DFT results

crystal, space group, measured, theory, result
KCoNpCl6, P312, -, r²SCAN+U+rVV10, distance to the convex hull 81 meV/atom; crystallographic density Dx 3.48 g/cc; formation energy per atom including spin-orbit coupling -1.838 eV per atom
orthorhombic Sr₂GeS₄, "Ama2, #40", "Sr2GeS4 (monoclinic, P21/m): density 3.56 g/cm³ (calculated from X-ray cell)", r²SCAN+rVV10, distance to the convex hull 0.0 meV/atom; cohesive energy (E_coh) 4.55 eV per atom; crystallographic density Dx 3.51 g/cc
triclinic C₉H₇ClF₃NO₄S, "P-1, #2", -, r²SCAN+rVV10, distance to the convex hull 292 meV/atom; cohesive energy (E_coh) 4.77 eV per atom; crystallographic density Dx 1.88 g/cc
triclinic C₁₈H₂₄CuN₂O₁₆S₂, "P-1, #2", -, r²SCAN+rVV10, distance to the convex hull 182 meV/atom; cohesive energy (E_coh) 4.72 eV per atom; crystallographic density Dx 1.88 g/cc
trigonal La₆HgGe₂S₁₄, "P3, #143", -, DFT (r2SCAN), distance to the convex hull 0.0 meV/atom; cohesive energy (E_coh) 4.99 eV per atom; crystallographic density Dx 4.90 g/cc; formation energy per atom including spin-orbit coupling -1.813 eV per atom
Rb2Pu3O8(TeO3)2, P-1, -, DFT (r2SCAN), distance to the convex hull 21 meV/atom; cohesive energy (E_coh) 4.88 eV per atom; crystallographic density Dx 6.10 g/cc; formation energy per atom including spin-orbit coupling -2.281 eV per atom
trigonal sodium cerium fluoride Na₂CeF₆, "P321, #150", -, DFT (r2SCAN), distance to the convex hull 0.0 meV/atom; cohesive energy (E_coh) 4.86 eV per atom; crystallographic density Dx 4.43 g/cc
monoclinic potassium uranium titanium nitride K₂UTiN₄, "P2/m, #10", -, DFT (r2SCAN), distance to the convex hull 28 meV/atom; cohesive energy (E_coh) 5.00 eV per atom; crystallographic density Dx 5.86 g/cc; formation energy per atom including spin-orbit coupling -1.156 eV per atom